DFT results

[r²SCAN+rVV10] UBr3F (C2/m): hull distance = 32 meV/atom, crystal binding energy relative to isolated atoms = 4.45 eV atom⁻¹, D_calc = 5.64 g/cc, formation energy with SOC = -2.179 eV atom⁻¹
[r²SCAN+rVV10] Ba3ScBi3 (Cmce): hull distance = 8 meV/atom, crystal binding energy relative to isolated atoms = 3.75 eV atom⁻¹, D_calc = 6.10 g/cc, formation energy with SOC = -1.087 eV atom⁻¹
[r²SCAN+U] CrSbO4 (P21/c): hull distance = 0.0 meV/atom, D_calc = 6.06 g/cc, formation energy with SOC = -1.985 eV atom⁻¹
[r²SCAN+rVV10] K(NH3)2NH2 (C2221): hull distance = 0.0 meV/atom, crystal binding energy relative to isolated atoms = 3.24 eV atom⁻¹, D_calc = 1.39 g/cc
[r2SCAN] Li2BaV2O7 (R32): hull distance = 54 meV/atom, crystal binding energy relative to isolated atoms = 5.59 eV atom⁻¹, D_calc = 2.87 g/cc
[r²SCAN+rVV10] ZrP2Se6 (R3): hull distance = 0.0 meV/atom, crystal binding energy relative to isolated atoms = 3.85 eV atom⁻¹, D_calc = 4.26 g/cc
[r²SCAN+rVV10] CaAc4S7 (Cm): hull distance = 67 meV/atom, crystal binding energy relative to isolated atoms = 5.74 eV atom⁻¹, D_calc = 5.71 g/cc, formation energy with SOC = -2.474 eV atom⁻¹
[r2SCAN] Cu3VO6 (Cmc21): hull distance = 64 meV/atom, crystal binding energy relative to isolated atoms = 4.63 eV atom⁻¹, D_calc = 4.50 g/cc